{"formula": "As4Se5", "sg": "P21/m, no. 11", "xc": "HSE06+D3", "volume of the unit cell (18 atoms) [Å³]": 523.3}
{"formula": "TaNbCrFe", "sg": "P4mm", "xc": "DFT (PBEsol)", "volume of the unit cell (Z = 1) [Å³]": 56.12}